CuAu-ordered Ga<sub>0.5</sub>Al<sub>0.5</sub>N, at 300 kelvin / r2SCAN meta-GGA / lattice thermal conductivity within one 100 nm grain (a): 55 W/(m K) / lattice thermal conductivity within one 100 nm grain (b): 55 W/(m K) / lattice thermal conductivity within one 100 nm grain (c): 29 W/(m K)
tetragonal KCuO in I4/mmm, at 300 kelvin / r2SCAN meta-GGA / lattice thermal conductivity within one 100 nm grain (a): 2.2 W/(m K) / lattice thermal conductivity within one 100 nm grain (b): 2.2 W/(m K) / lattice thermal conductivity within one 100 nm grain (c): 2.1 W/(m K)
orthorhombic BaY<sub>2</sub>O<sub>4</sub> in Cmcm, at 300 kelvin / r2SCAN meta-GGA / lattice thermal conductivity within one 100 nm grain (a): 7.4 W/(m K) / lattice thermal conductivity within one 100 nm grain (b): 3.2 W/(m K) / lattice thermal conductivity within one 100 nm grain (c): 3.5 W/(m K)
monoclinic ordered Sc<sub>2</sub>Se<sub>0.5</sub>S<sub>2.5</sub> in C2/m, at 300 kelvin / r2SCAN meta-GGA / lattice thermal conductivity within one 100 nm grain (a): 2.9 W/(m K) / lattice thermal conductivity within one 100 nm grain (b): 6.2 W/(m K) / lattice thermal conductivity within one 100 nm grain (c): 1.9 W/(m K)
rhombohedral Mg<sub>2</sub>MnAl<sub>3</sub>S<sub>8</sub> in R-3m, at 600 kelvin / r2SCAN meta-GGA (remark: metallic, and in good metals electrons carry most of the heat; the lattice part leaves out scattering by electrons, so may be too high) / lattice thermal conductivity within one 100 nm grain (a): 2.6 W/(m K) / lattice thermal conductivity within one 100 nm grain (b): 2.6 W/(m K) / lattice thermal conductivity within one 100 nm grain (c): 2.4 W/(m K)
trigonal K<sub>4</sub>Hf<sub>5</sub>O<sub>12</sub> in P-3m1, at 300 kelvin / r2SCAN meta-GGA / lattice thermal conductivity within one 100 nm grain (a): 3.5 W/(m K) / lattice thermal conductivity within one 100 nm grain (b): 3.5 W/(m K) / lattice thermal conductivity within one 100 nm grain (c): 2.4 W/(m K)
monoclinic KCr<sub>3</sub>S<sub>5</sub> in C2/m, at 300 kelvin / r2SCAN meta-GGA / lattice thermal conductivity within one 100 nm grain (a): 1.6 W/(m K) / lattice thermal conductivity within one 100 nm grain (b): 8.4 W/(m K) / lattice thermal conductivity within one 100 nm grain (c): 2.8 W/(m K)
dolomite-type BaSn(BO<sub>3</sub>)<sub>2</sub>, at 300 kelvin / r2SCAN meta-GGA / lattice thermal conductivity within one 100 nm grain (a): 3.7 W/(m K) / lattice thermal conductivity within one 100 nm grain (b): 3.7 W/(m K) / lattice thermal conductivity within one 100 nm grain (c): 1.8 W/(m K)
stannite Cu2ZnSiS4 in I-42m, at 300 K / r2SCAN meta-GGA / lattice thermal conductivity within one 100 nm grain (a): 3.2 W/(m K) / lattice thermal conductivity within one 100 nm grain (b): 3.2 W/(m K) / lattice thermal conductivity within one 100 nm grain (c): 2.7 W/(m K)
orthorhombic Ca<sub>3</sub>MgO<sub>4</sub> in Cmmm, at 300 kelvin / r2SCAN meta-GGA / lattice thermal conductivity within one 100 nm grain (a): 4.8 W/(m K) / lattice thermal conductivity within one 100 nm grain (b): 4.3 W/(m K) / lattice thermal conductivity within one 100 nm grain (c): 5.0 W/(m K)
orthorhombic Na<sub>2</sub>Li<sub>2</sub>B<sub>2</sub>O<sub>5</sub> in Cmcm, at 300 kelvin / r2SCAN meta-GGA / lattice thermal conductivity within one 100 nm grain (b): 1.9 W/(m K) / lattice thermal conductivity within one 100 nm grain (c): 2.0 W/(m K)
orthorhombic GaRhSe<sub>3</sub> in Pnma, at 600 kelvin / r²SCAN+rVV10 / lattice thermal conductivity within one 100 nm grain (a): 1.3 W/(m K) / lattice thermal conductivity within one 100 nm grain (b): 7.1 W/(m K) / lattice thermal conductivity within one 100 nm grain (c): 1.5 W/(m K)
Al2Te2Se in Imm2, at 300 K / r²SCAN+rVV10 / lattice thermal conductivity within one 100 nm grain (a): 6.1 W/(m K) / lattice thermal conductivity within one 100 nm grain (b): 3.7 W/(m K) / lattice thermal conductivity within one 100 nm grain (c): 2.7 W/(m K)
hexagonal CsAs<sub>4</sub>O<sub>6</sub>I in P6/mmm, at 600 kelvin / r²SCAN+rVV10 / lattice thermal conductivity within one 100 nm grain (a): 3.3 W/(m K) / lattice thermal conductivity within one 100 nm grain (b): 3.3 W/(m K) / lattice thermal conductivity within one 100 nm grain (c): 0.48 W/(m K)
trigonal Ag<sub>5</sub>MgSbO<sub>6</sub> in P-31c, at 600 kelvin / r2SCAN meta-GGA / lattice thermal conductivity within one 100 nm grain (a): 0.98 W/(m K) / lattice thermal conductivity within one 100 nm grain (b): 0.98 W/(m K) / lattice thermal conductivity within one 100 nm grain (c): 1.7 W/(m K)
Ag3SnP7 in P21/m, at 600 K / r2SCAN meta-GGA / lattice thermal conductivity within one 100 nm grain (a): 0.98 W/(m K) / lattice thermal conductivity within one 100 nm grain (b): 1.0 W/(m K) / lattice thermal conductivity within one 100 nm grain (c): 0.97 W/(m K)
tetragonal ordered Ba<sub>0.5</sub>Sr<sub>0.5</sub>Te in P4/mmm, at 600 kelvin / r²SCAN+rVV10 / lattice thermal conductivity within one 100 nm grain (a): 2.3 W/(m K) / lattice thermal conductivity within one 100 nm grain (b): 2.3 W/(m K) / lattice thermal conductivity within one 100 nm grain (c): 2.0 W/(m K)
hexagonal NaSnN in P6<sub>3</sub>mc, at 600 kelvin / r²SCAN+rVV10 / lattice thermal conductivity within one 100 nm grain (a): 7.4 W/(m K) / lattice thermal conductivity within one 100 nm grain (b): 7.4 W/(m K) / lattice thermal conductivity within one 100 nm grain (c): 1.3 W/(m K)
CdS in P63mc, at 300 K / r²SCAN+rVV10 / lattice thermal conductivity within one 100 nm grain (a): 4.8 W/(m K) / lattice thermal conductivity within one 100 nm grain (b): 4.8 W/(m K) / lattice thermal conductivity within one 100 nm grain (c): 3.6 W/(m K)
monoclinic CaAsP in C2, at 300 kelvin / r2SCAN meta-GGA / lattice thermal conductivity within one 100 nm grain (a): 3.3 W/(m K) / lattice thermal conductivity within one 100 nm grain (b): 2.1 W/(m K) / lattice thermal conductivity within one 100 nm grain (c): 2.9 W/(m K)
orthorhombic MgAuO<sub>2</sub> in Cmmm, at 600 kelvin / r2SCAN meta-GGA / lattice thermal conductivity within one 100 nm grain (a): 4.7 W/(m K) / lattice thermal conductivity within one 100 nm grain (b): 3.1 W/(m K) / lattice thermal conductivity within one 100 nm grain (c): 6.7 W/(m K)
CaMg(PO4)F in C2/c, at 300 K / r2SCAN meta-GGA / lattice thermal conductivity within one 100 nm grain (a): 2.0 W/(m K) / lattice thermal conductivity within one 100 nm grain (b): 2.1 W/(m K) / lattice thermal conductivity within one 100 nm grain (c): 1.9 W/(m K)
tetragonal ordered Mg<sub>0.5</sub>Cd<sub>0.5</sub>Se in P-4m2, at 300 kelvin / r²SCAN+rVV10 / lattice thermal conductivity within one 100 nm grain (a): 4.2 W/(m K) / lattice thermal conductivity within one 100 nm grain (b): 4.2 W/(m K) / lattice thermal conductivity within one 100 nm grain (c): 2.9 W/(m K)
defect chalcopyrite HgIn<sub>2</sub>Te<sub>4</sub> in I-4, at 300 kelvin / r²SCAN+rVV10 / lattice thermal conductivity within one 100 nm grain (a): 0.97 W/(m K) / lattice thermal conductivity within one 100 nm grain (b): 0.97 W/(m K) / lattice thermal conductivity within one 100 nm grain (c): 0.85 W/(m K)